Computed values

crystal; symmetry; system; theory; remark; result
CaEu2Cu2O6; C2/c; -; r²SCAN+U; -; "absorption cross section per particle volume (C_abs/V) for a small sphere immersed in water, 400 to 700 nm 2.6 μm²/μm³; absorption cross section per particle volume (C_abs/V) for a small sphere immersed in water, 700 to 1350 nm 5.0 μm²/μm³"
K2SnAs2Se6; P-3; -; r²SCAN+rVV10; -; second-order elastic constant C15 1.9 GPa
amorphous BSiAlON (28.1 at.% B, 8.3 at.% Si, 7.5 at.% Al, 28 at.% O and 28 at.% N); -; -; r²SCAN+rVV10; a learned potential made the glass; "constant-volume specific heat (harmonic approximation, 500 K) 1.14 kJ/(kg K); constant-volume specific heat (harmonic approximation, 600 K) 1.24 kJ/(kg K)"
ZrO2; P42/nmc; Tb on Zr's site, in the growth that favours it most; r²SCAN with HSE06 band edges; -; "ΔEf(q = +1) with the Fermi energy at the VBM 0.56 eV; ΔEf(q = -1) with the Fermi energy at the VBM 2.78 eV"